Crystal; Space group; Method; Remark; Result; experimental value
RbCuMgSe2; Cmme, No. 67; r2SCAN+rVV10; -; "hull distance 39 meV per atom; cohesive energy 3.51 eV per atom; density 4.17 g/cm^3"; -
C14H14FNO2; P-1, No. 2; r2SCAN+rVV10; -; "hull distance 187 meV per atom; cohesive energy 5.00 eV per atom; density 1.48 g/cm^3"; -
C16H15ClN2O2S; P-1, No. 2; r2SCAN+rVV10; -; "hull distance 194 meV per atom; cohesive energy 4.99 eV per atom; density 1.53 g/cm^3"; -
Ca2AlO3Cl; P4/nmm, No. 129; r2SCAN+rVV10; -; "hull distance 0.0 meV per atom; cohesive energy 5.83 eV per atom; density 3.36 g/cm^3"; -
KCr2HfO8; C2/m, No. 12; r2SCAN+U; -; "hull distance 69 meV per atom; density 3.77 g/cm^3; formation energy E_f calculated with spin–orbit coupling (SOC) -2.327 eV per atom"; -
BeHI; Cmc21, No. 36; r2SCAN+rVV10; -; "hull distance 0.0 meV per atom; cohesive energy 2.94 eV per atom; density 3.80 g/cm^3; formation energy E_f calculated with spin–orbit coupling (SOC) -0.375 eV per atom"; -
Cr2NbV3(PO4)6; P1; r2SCAN+U; -; "hull distance 43 meV per atom; density 3.40 g/cm^3"; -
NbF5; C2/m, No. 12; r2SCAN+rVV10; -; "hull distance 0.0 meV per atom; cohesive energy 5.23 eV per atom; density 3.91 g/cm^3"; density 3.54 g/cm³ (monoclinic, calculated from X-ray cell)
K(NH3)2Br; C2/c; r2SCAN+rVV10; -; "hull distance 18 meV per atom; cohesive energy 3.27 eV per atom; density 2.03 g/cm^3"; -
KNpO3; Pnma, No. 62; DFT (r2SCAN); -; "hull distance 18 meV per atom; cohesive energy 5.74 eV per atom; density 6.79 g/cm^3; formation energy E_f calculated with spin–orbit coupling (SOC) -3.026 eV per atom"; -
TlSmGeBr6; P312, No. 149; r2SCAN+rVV10; 4f levels left out; "hull distance 50 meV per atom; density 4.75 g/cm^3; formation energy E_f calculated with spin–orbit coupling (SOC) -1.310 eV per atom"; -
Ra2MgNpO6; Fm-3m; DFT (r2SCAN); -; "hull distance 0.0 meV per atom; cohesive energy 5.76 eV per atom; density 8.84 g/cm^3; formation energy E_f calculated with spin–orbit coupling (SOC) -3.181 eV per atom"; -
Cr4OF11; P-1, No. 2; r2SCAN+U; -; "hull distance 28 meV per atom; density 3.93 g/cm^3"; -
beta-Li2TiO3; -; DFT (r2SCAN); -; "hull distance 0.0 meV per atom; cohesive energy 5.60 eV per atom; density 3.46 g/cm^3"; density 3.46 g/cm³
MgGeO3; Pbca, No. 61; DFT (r2SCAN); -; "hull distance 6 meV per atom; cohesive energy 5.17 eV per atom; density 4.27 g/cm^3"; MgGeO3 (ilmenite, R-3): density 4.97 g/cm³
ReSbO6; P21/m, No. 11; DFT (r2SCAN); -; "hull distance 40 meV per atom; cohesive energy 4.89 eV per atom; density 6.82 g/cm^3; formation energy E_f calculated with spin–orbit coupling (SOC) -1.487 eV per atom"; -